DFT results

compound  symmetry  case  functional  remark  result  expt.
(010)-oriented As1 Sc4 Te4 surface  C2/m  4.0 Å thick film  r2SCAN meta-GGA  -  E<sub>surf</sub> 0.6 J/m^2  -
Bi1 Pt2 Sn1 Sr1  P2<sub>1</sub>/m  -  r²SCAN+rVV10  -  average partial charge on strontium by Bader partitioning 1.45 e; average partial charge on platinum by Bader partitioning -1.16 e; average partial charge on tin by Bader partitioning 0.65 e; average partial charge on bismuth by Bader partitioning 0.21 e  -
B2 Ga2 P3 Sb1  R3m  -  HSE06 hybrid DFT  -  volume per atom 17 Å³/atom  -
Br3 Cr1 Hg1  R-3  -  r²SCAN+U+rVV10  -  unsigned quadrupole coupling constant (QCC) of Br 212 MHz; frequency of the uppermost Br NQR line 107 MHz  -
Mn2 N1  Pnnm  -  BLYP  -  density of states within about 0.2 eV of the Fermi energy 0.671 states/eV per atom; spin polarization ratio near the Fermi energy -13.30 %; largest local spin magnetic moment μ<sub>spin</sub> 1.949 μ_B  Mn2 N1 (ξ-Fe2N type, Pbcn): ordered moment 1.4 μB (for Mn, 230 K, neutron diffraction)
Al3 Mo2 V4  C2/m  -  r2SCAN meta-GGA  -  volume per atom 15 Å³/atom  -
Cu2 O8 Ti3  C2/m  Zr<sub>Ti</sub> defect (site 1 of 2), 1-in-6 replacement  DFT (PBEsol)  not the ground state  substitution energy -0.2 eV  -
tetragonal CuInSe<sub>2</sub>(110) on top of tetragonal Ga<sub>2</sub>AsP(112) [zincblende (110)], fit 2  -  -  HSE06 hybrid DFT  not checked against measurements  band offset VBM(film) − VBM(substrate) -0.02 eV; band offset CBM(film) − CBM(substrate) -1.05 eV  -
Cu1 Eu2 O14 S2 Te2  P-1  -  r2SCAN meta-GGA  -  magnetic moment 0.6 μB/atom  -
As1 Br5 Cu2  P1  -  r²SCAN+rVV10  -  formation enthalpy -0.3 eV per atom  -
FeTaTe3  P21/m  -  r²SCAN+rVV10  -  slope of ω(P) for the highest-energy phonon 3.7 cm-1/GPa; mode gamma of the highest-energy phonon 0.35; minimum mode Grüneisen parameter for frequencies at or above 50 cm-1 0.2; K<sub>0</sub> 25 GPa  -
Eu1 Ge7 Ir3  R-3c  -  r2SCAN meta-GGA  -  theoretical electronic band gap 0.0 eV  -